According to r²SCAN, Pt3PdLa2P4 (P-4m2) has a lanthanum 5d density of states at the Fermi energy per eV per lanthanum atom of 0.20, a lanthanum 4f density of states at the Fermi energy per eV per lanthanum atom of 0.064, a palladium 4d density of states at the Fermi energy per eV per palladium atom of 0.29, a platinum 5d density of states at the Fermi energy per eV per platinum atom of 0.20 and a phosphorus 3p density of states at the Fermi energy per eV per phosphorus atom of 0.23. According to r²SCAN, VTa6Ti2 (C2/m) has a titanium 3d density of states at the Fermi energy per eV per titanium atom of 1.53, a tantalum 5d density of states at the Fermi energy per eV per tantalum atom of 1.02 and a vanadium 3d density of states at the Fermi energy per eV per vanadium atom of 1.05. At the r²SCAN level, Co3GdP2 (Pmmn) shows a gadolinium 5d density of states at the Fermi energy per eV per gadolinium atom of 0.51, a gadolinium 4f density of states at the Fermi energy per eV per gadolinium atom of 0.031, a cobalt 3d density of states at the Fermi energy per eV per cobalt atom of 0.60 and a phosphorus 3p density of states at the Fermi energy per eV per phosphorus atom of 0.20. At the r2SCAN+rVV10 level, SnYTe3 (C2/m) shows an yttrium 4d density of states at the Fermi energy per eV per yttrium atom of 0.044, a tin 5s density of states at the Fermi energy per eV per tin atom of 0.043, a tin 5p density of states at the Fermi energy per eV per tin atom of 0.029, a tellurium 5s density of states at the Fermi energy per eV per tellurium atom of 0.002 and a tellurium 5p density of states at the Fermi energy per eV per tellurium atom of 0.057. According to r²SCAN, Sn4ZnPd3La2 (P-4m2) has a lanthanum 5d density of states at the Fermi energy per eV per lanthanum atom of 0.58, a lanthanum 4f density of states at the Fermi energy per eV per lanthanum atom of 0.10, a palladium 4d density of states at the Fermi energy per eV per palladium atom of 0.20, a zinc 3d density of states at the Fermi energy per eV per zinc atom of 0.009, a tin 5s density of states at the Fermi energy per eV per tin atom of 0.045 and a tin 5p density of states at the Fermi energy per eV per tin atom of 0.34. According to r²SCAN, Pt5PdMg6 (Cmmm) has a palladium 4d density of states at the Fermi energy per eV per palladium atom of 0.083 and a platinum 5d density of states at the Fermi energy per eV per platinum atom of 0.098. At the r²SCAN level, NbTi4N5 (C2/m) shows a titanium 3d density of states at the Fermi energy per eV per titanium atom of 0.70, a niobium 4d density of states at the Fermi energy per eV per niobium atom of 0.67 and a nitrogen 2p density of states at the Fermi energy per eV per nitrogen atom of 0.11. According to r²SCAN, CuNi3Ba2Si2 (P3m1) has a barium 5d density of states at the Fermi energy per eV per barium atom of 0.56, a nickel 3d density of states at the Fermi energy per eV per nickel atom of 0.66, a copper 3d density of states at the Fermi energy per eV per copper atom of 0.12 and a silicon 3p density of states at the Fermi energy per eV per silicon atom of 0.47. According to r²SCAN, Cu2Si (Cmmm) has a copper 3d density of states at the Fermi energy per eV per copper atom of 0.093 and a silicon 3p density of states at the Fermi energy per eV per silicon atom of 0.31. At the r²SCAN level, Sn3Ni8Mn5 (R-3m) shows a manganese 3d density of states at the Fermi energy per eV per manganese atom of 0.24, a nickel 3d density of states at the Fermi energy per eV per nickel atom of 0.66, a tin 5s density of states at the Fermi energy per eV per tin atom of 0.052 and a tin 5p density of states at the Fermi energy per eV per tin atom of 0.37. According to r²SCAN, Rh3NiB2 (Ibam) has a nickel 3d density of states at the Fermi energy per eV per nickel atom of 0.99, a rhodium 4d density of states at the Fermi energy per eV per rhodium atom of 0.66 and a boron 2p density of states at the Fermi energy per eV per boron atom of 0.10. According to r2SCAN+rVV10, ordered La2PTe0.5Se0.5 (P2/m) has a lanthanum 5d density of states at the Fermi energy per eV per lanthanum atom of 0.64, a lanthanum 4f density of states at the Fermi energy per eV per lanthanum atom of 0.093, a phosphorus 3p density of states at the Fermi energy per eV per phosphorus atom of 0.060, a tellurium 5s density of states at the Fermi energy per eV per tellurium atom of 0.002, a tellurium 5p density of states at the Fermi energy per eV per tellurium atom of 0.075 and a selenium 4p density of states at the Fermi energy per eV per selenium atom of 0.063. According to r²SCAN, Al2Pt3Rh (Pmc21) has a rhodium 4d density of states at the Fermi energy per eV per rhodium atom of 0.89, a platinum 5d density of states at the Fermi energy per eV per platinum atom of 0.33 and an aluminum 3p density of states at the Fermi energy per eV per aluminum atom of 0.15. At the r²SCAN level, Al5InY6 (Immm) shows an yttrium 4d density of states at the Fermi energy per eV per yttrium atom of 0.44, an indium 5s density of states at the Fermi energy per eV per indium atom of 0.039, an indium 5p density of states at the Fermi energy per eV per indium atom of 0.13 and an aluminum 3p density of states at the Fermi energy per eV per aluminum atom of 0.15. At the r²SCAN level, Sc4CoPdCu2 (R-3m) shows a scandium 3d density of states at the Fermi energy per eV per scandium atom of 0.70, a cobalt 3d density of states at the Fermi energy per eV per cobalt atom of 0.33, a palladium 4d density of states at the Fermi energy per eV per palladium atom of 0.16 and a copper 3d density of states at the Fermi energy per eV per copper atom of 0.13. At the r²SCAN level, TiCuAl2 (P4/mmm) shows a titanium 3d density of states at the Fermi energy per eV per titanium atom of 1.10, a copper 3d density of states at the Fermi energy per eV per copper atom of 0.13 and an aluminum 3p density of states at the Fermi energy per eV per aluminum atom of 0.17. According to r²SCAN, Ca2Pt (Fm-3m) has a calcium 3d density of states at the Fermi energy per eV per calcium atom of 0.15 and a platinum 5d density of states at the Fermi energy per eV per platinum atom of 0.034. According to r²SCAN, Fe3Si (Immm) has an iron 3d density of states at the Fermi energy per eV per iron atom of 0.53 and a silicon 3p density of states at the Fermi energy per eV per silicon atom of 0.21. According to r²SCAN, Mn2CaC2 (I4/mmm) has a calcium 3d density of states at the Fermi energy per eV per calcium atom of 0.13, a manganese 3d density of states at the Fermi energy per eV per manganese atom of 0.43 and a carbon 2p density of states at the Fermi energy per eV per carbon atom of 0.11. According to r²SCAN, Ir3Si4 (Pnma) has an iridium 5d density of states at the Fermi energy per eV per iridium atom of 0.10 and a silicon 3p density of states at the Fermi energy per eV per silicon atom of 0.081. At the r²SCAN level, Mo3Sc2Ge4 (Pnma) shows a scandium 3d density of states at the Fermi energy per eV per scandium atom of 0.37, a molybdenum 4d density of states at the Fermi energy per eV per molybdenum atom of 0.60, a germanium 4s density of states at the Fermi energy per eV per germanium atom of 0.006 and a germanium 4p density of states at the Fermi energy per eV per germanium atom of 0.079. At the r²SCAN level, Hf4MnN5 (I4/m) shows a manganese 3d density of states at the Fermi energy per eV per manganese atom of 0.20, a hafnium 5d density of states at the Fermi energy per eV per hafnium atom of 0.32 and a nitrogen 2p density of states at the Fermi energy per eV per nitrogen atom of 0.065. According to r2SCAN+rVV10, BaRhSb2 (Cmcm) has a barium 5d density of states at the Fermi energy per eV per barium atom of 0.26, a rhodium 4d density of states at the Fermi energy per eV per rhodium atom of 0.57, an antimony 5s density of states at the Fermi energy per eV per antimony atom of 0.053 and an antimony 5p density of states at the Fermi energy per eV per antimony atom of 0.35. According to r²SCAN, Ni20Al3B6 (Fm-3m) has a nickel 3d density of states at the Fermi energy per eV per nickel atom of 0.50, an aluminum 3p density of states at the Fermi energy per eV per aluminum atom of 0.21 and a boron 2p density of states at the Fermi energy per eV per boron atom of 0.19. According to r²SCAN, CoWP (P-62m) has a tungsten 5d density of states at the Fermi energy per eV per tungsten atom of 0.86, a cobalt 3d density of states at the Fermi energy per eV per cobalt atom of 0.89 and a phosphorus 3p density of states at the Fermi energy per eV per phosphorus atom of 0.049. At the r²SCAN level, La3Co2Ga3 (C2/m) shows a lanthanum 5d density of states at the Fermi energy per eV per lanthanum atom of 0.41, a lanthanum 4f density of states at the Fermi energy per eV per lanthanum atom of 0.071, a cobalt 3d density of states at the Fermi energy per eV per cobalt atom of 0.58, a gallium 4s density of states at the Fermi energy per eV per gallium atom of 0.024 and a gallium 4p density of states at the Fermi energy per eV per gallium atom of 0.36. At the r2SCAN+rVV10 level, YSr3S4 (Cmmm) shows a strontium 4d density of states at the Fermi energy per eV per strontium atom of 0.28, an yttrium 4d density of states at the Fermi energy per eV per yttrium atom of 0.79 and a sulfur 3p density of states at the Fermi energy per eV per sulfur atom of 0.033. At the r²SCAN level, Sn3Ga2Y3 (Cmcm) shows an yttrium 4d density of states at the Fermi energy per eV per yttrium atom of 0.42, a gallium 4s density of states at the Fermi energy per eV per gallium atom of 0.027, a gallium 4p density of states at the Fermi energy per eV per gallium atom of 0.19, a tin 5s density of states at the Fermi energy per eV per tin atom of 0.015 and a tin 5p density of states at the Fermi energy per eV per tin atom of 0.16. At the r²SCAN level, Ga5Cu2Mg4 (P2/m) shows a copper 3d density of states at the Fermi energy per eV per copper atom of 0.060, a gallium 4s density of states at the Fermi energy per eV per gallium atom of 0.089 and a gallium 4p density of states at the Fermi energy per eV per gallium atom of 0.36. According to r²SCAN, Ca2PtZn3 (P63/mmc) has a calcium 3d density of states at the Fermi energy per eV per calcium atom of 0.57, a platinum 5d density of states at the Fermi energy per eV per platinum atom of 0.15 and a zinc 3d density of states at the Fermi energy per eV per zinc atom of 0.008. According to r²SCAN, CoNb4Si (P4/mcc) has a niobium 4d density of states at the Fermi energy per eV per niobium atom of 0.95, a cobalt 3d density of states at the Fermi energy per eV per cobalt atom of 0.69 and a silicon 3p density of states at the Fermi energy per eV per silicon atom of 0.13. According to r²SCAN, SrZn2Ga3 (P6/mmm) has a strontium 4d density of states at the Fermi energy per eV per strontium atom of 0.34, a zinc 3d density of states at the Fermi energy per eV per zinc atom of 0.012, a gallium 4s density of states at the Fermi energy per eV per gallium atom of 0.10 and a gallium 4p density of states at the Fermi energy per eV per gallium atom of 0.33.